Simulation summary

Crystal, Symmetry, Method, "Minimum waveguide pitch (two guides, λ = 1310 nm) [nm]"
ordered ZnSe0.75S0.25, #160, "MPB, on r2SCAN with the gap of HSE06", 1461